Computed values

When Ag2ZnSiO4 in Pc is calculated with a fit to the RPA's screening (on r2SCAN's bands), the inverse range of the screening is 1.41 Å⁻¹.

When Li4Ge3SiO10 in P1 is calculated with a fit to the RPA's screening (on r2SCAN's bands), the inverse range of the screening is 1.33 Å⁻¹.

We ran a fit to the RPA's screening (on r2SCAN's bands) on AgGa5Se8 in P-42m and found that its inverse range of the screening is 1.20 Å⁻¹.

When HgCd2Te3 in Cc is calculated with a fit to the RPA's screening (on r2SCAN's bands), the inverse range of the screening is 1.12 Å⁻¹.

When As4Se4 in P2_1/c is calculated with a fit to the RPA's screening (on r2SCAN's bands), the inverse range of the screening is 1.19 Å⁻¹.